We ran optB88-vdW on WC-type NbN [P-6m2] and found that its unit cell volume (Z = 1) is 22.06 Å³. We ran r2SCAN meta-GGA on MgMn6Sn6 [P6/mmm] and found that its cell volume is 254.0 Å³, its number of formula units Z is 1 and its volume per atom is 19.54 Å³.